Calculated properties

[PBE] SrUTi₂O₆ [Pmn2₁], compare: mixture: volume per atom (PBE) = 12.16 Å3/atom, energy of formation calculated with the PBE functional = -2.974 eV per atom, PBE maximum on-site magnetic moment = 1.95 μB
[r2SCAN] ZnO [P42/mnm]: mass density = 5.47 g/cm^3, energy relative to competing phases = 33 meV per atom, E_coh = 3.76 eV per atom [measured: ZnO (P63mc): density 5.6 g/cm³ (pigment), cohesive energy 174 kcal/mol (four-coordinate structure)]
[r2SCAN] LiRhAl2 [Fm-3m]: mass density = 5.05 g/cm^3, E_coh = 4.29 eV per atom, total density of states (TDOS) at E_F = 0.35 per eV per atom
[r2SCAN+rVV10] La₂Sb [I4/mmm] (remark: the magnetic order is undecided): largest atomic magnetic moment = 0.20 μB, saturation magnetisation μ_0M_s = 0.10 T, Fermi-level spin polarization magnitude = 12 %, energy of the lowest non-ferromagnetic order relative to the ferromagnetic state = 3 meV per magnetic atom